DFT results

tetragonal EuAgSF in P4/nmm was studied in SevenNet-0 (machine-learned potential), where its volume of the unit cell equals 151.6 Å³ and its number of atoms in the cell equals 8.
trigonal GaSiO3 in P-31m was studied in r²SCAN, where its volume of the unit cell equals 114.8 Å³, its number of formula units Z equals 2 and its volume per atom equals 11.48 Å³.
Within r²SCAN, monoclinic Ba2NdBiO6 in C2/m is found to have a volume of the unit cell (20 atoms) of 334.2 Å³.
Within GGA-PBEsol, monoclinic K3Bi2 in C2/c is found to have a volume of the unit cell of 805.5 Å³ and a number of atoms in the cell of 20.
monoclinic VOF2 in Cc was studied in r2SCAN+U, where its volume of the unit cell (Z = 12) equals 594.2 Å³.
Within GGA-PBEsol, monoclinic In4SiGe3P4 in Cm is found to have a volume of the unit cell of 583.3 Å³ and a number of formula units Z of 2.
Within PET-MAD-S 1.6+D3(BJ) (machine-learned potential), Cd2ZnCl6 in P-3m1 is found to have a volume of the unit cell of 211.1 Å³ and a number of formula units Z of 1.
Within r2SCAN+rVV10, BaNiO3-type BaTiS3 is found to have a volume of the unit cell of 228.0 Å³ and a number of atoms in the cell of 10.
orthorhombic Ti5Ni6Cu in Immm was studied in r2SCAN+rVV10, where its volume of the unit cell (Z = 2) equals 308.9 Å³.
orthorhombic Mg2Pb3S3Se2 in Imm2 was studied in HSE, where its volume of the unit cell (Z = 2) equals 485.9 Å³.
Within GGA-PBEsol, trigonal ordered Ta0.5Nb0.5Ru2 in P-3m1 is found to have a volume of the unit cell (12 atoms) of 180.9 Å³.
Within PET-OMat-S (machine-learned potential), cubic Pd3Al in Pm-3m is found to have a volume of the unit cell (4 atoms) of 59.47 Å³.
CoNiGeSi in Pmc21 was studied in SevenNet-0 (machine-learned potential), where its volume of the unit cell (Z = 2) equals 100.6 Å³.
Within r²SCAN, monoclinic Zr4VN in C2/c is found to have a volume of the unit cell (Z = 4) of 447.6 Å³.
Within GGA-PBE, rhombohedral Al5Sb3Bi2 in R3m is found to have a volume of the unit cell (hexagonal axes, 30 atoms) of 941.9 Å³ and a volume per atom of 31.40 Å³.
monoclinic ordered Ta0.5Nb0.5Co5 in C2/m was studied in r²SCAN, where its volume of the unit cell equals 280.2 Å³ and its number of atoms in the cell equals 24.
orthorhombic TiO2 in Pnma was studied in MACE-MPA-0+D3(BJ) (machine-learned potential), where its volume of the unit cell equals 204.7 Å³, its number of formula units Z equals 4 and its volume per atom equals 17.06 Å³.
SrCu2SiS4 in I222 was studied in r²SCAN, where its volume of the unit cell (Z = 2) equals 324.3 Å³.
Na2CdO2 in Pbcn was studied in GGA-PBEsol, where its volume of the unit cell (20 atoms) equals 292.6 Å³.
Within GGA-PBEsol, orthorhombic ordered In0.6Al0.4Sb in Imm2 is found to have a volume of the unit cell (20 atoms) of 643.7 Å³.
orthorhombic NbWSbP in Imm2 was studied in r²SCAN, where its volume of the unit cell equals 143.0 Å³ and its number of atoms in the cell equals 8.
Within r²SCAN, monoclinic Sc4Al3N7 in C2/m is found to have a volume of the unit cell of 283.5 Å³ and a number of formula units Z of 2.
cubic MgO in F-43m was studied in rigid-ion Morse (force field), where its volume of the unit cell (Z = 4) equals 97.00 Å³ and its volume per atom equals 12.12 Å³.
Within GGA-PBE, Ni in Fm-3m is found to have a volume of the unit cell (4 atoms) of 43.53 Å³.